Q: What does DFT-LDA give for a neutral Te vacancy (site 5 of 5) in Zn6SeTe5 (Cm) (36-atom cell, from the pure elements) (remark: doubtful: it includes the strain energy of another functional's geometry)?
A: The E$_{f}$ is 3.42 eV.

Q: What does r2SCAN meta-GGA give for a neutral vacant F site in Cu$_{2}$FO$_{4}$P (C2/c, no. 15) (F-rich growth conditions)?
A: The E$_{f}$ is 2.95 eV.

Q: What does DFT (PBEsol) give for a neutral Ga interstitial in Ga$_{2}$PdPt$_{3}$Y$_{2}$ (P3m1, no. 156) (32-atom supercell, elemental reference states)?
A: The E$_{f}$ is -0.10 eV.

Task: estimate the DFT (PBEsol) result for a neutral O interstitial in KGeO6I (P312) (27-atom cell, from the pure elements).
Answer: E$_{f}$ 1.50 eV

Task: estimate the MS0 result for a neutral Si-on-Pd antisite (site 3 of 3) in Pd3NiSi4 (Pm) (32-atom cell, from the pure elements) (remark: doubtful: it includes the strain energy of another functional's geometry).
Answer: E$_{f}$ 2.91 eV

Task: estimate the r2SCAN meta-GGA result for a neutral vacant Sr site in double perovskite strontium yttrium ruthenate (Sr-rich growth conditions).
Answer: E$_{f}$ 8.21 eV

Task: estimate the r2SCAN+SOC result for a neutral vacant Se site (next to 2 Hg and 2 Zn) in HgSeTeZn (P1, no. 1) (32-atom supercell, elemental reference states) (remark: doubtful: it includes the strain energy of another functional's geometry).
Answer: E$_{f}$ 2.25 eV

Task: estimate the DFT (PBEsol) result for a neutral vacant Zn site (site 2 of 4) in Cd$_{3}$S$_{7}$Zn$_{4}$ (Cm, no. 8) (28-atom supercell, elemental reference states) (remark: doubtful: it relaxed to a cell whose proportions differ from the given one's by over 8%).
Answer: E$_{f}$ 4.10 eV

Task: estimate the HSE06 hybrid DFT result for a neutral vacant P site (next to 2 Nb and 4 Ta) in tantalum niobium molybdenum phosphide (TaNbMoP3) (Amm2, no. 38) (30-atom simulation cell, with respect to the elemental phases) (remark: doubtful: it includes the strain energy of another functional's geometry).
Answer: E$_{f}$ 4.63 eV

Q: What does DFT-LDA give for a neutral vacant Ga site in Cu$_{2}$GaMnSe$_{4}$ (I-42m, no. 121) (32-atom supercell, elemental reference states) (remark: doubtful: it includes the strain energy of another functional's geometry)?
A: The E$_{f}$ is 2.66 eV.

Q: What does BEEF-vdW give for a neutral Pt-on-Cu antisite (site 1 of 3) in Cu$_{3}$Pd$_{4}$Pt (Pmma, no. 51) (32-atom supercell, elemental reference states) (remark: doubtful: it includes the strain energy of another functional's geometry)?
A: The E$_{f}$ is 0.37 eV.

Task: estimate the r2SCAN meta-GGA result for a neutral vacant Pt site (11-fold site) in Pt$_{4}$Sn (C2/c, no. 15) (platinum-rich, 30 atoms/cell).
Answer: E$_{f}$ 0.89 eV

Task: estimate the r2SCAN meta-GGA result for a neutral vacant Pd site in Heusler InPd$_{2}$Y (Pd-rich growth conditions).
Answer: E$_{f}$ 1.08 eV

Q: What does r2SCAN meta-GGA give for a neutral vacant Ta site (site 7 of 7) in C$_{4}$NbTa$_{7}$ (P3m1, no. 156) (48-atom supercell, elemental reference states)?
A: The E$_{f}$ is 5.29 eV.

Task: estimate the HSE06 hybrid DFT result for a neutral Pt vacancy (next to 12 Pt) in IrPt7 (Fm-3m) (32-atom cell, Pt-rich) (remark: doubtful: it includes the strain energy of another functional's geometry).
Answer: E$_{f}$ 0.44 eV

Q: What does r2SCAN+rVV10 give for a neutral vacant H site in H$_{2}$O$_{6}$P$_{2}$Pu (P-3m1, no. 164) (H-rich growth conditions)?
A: The E$_{f}$ is 1.70 eV.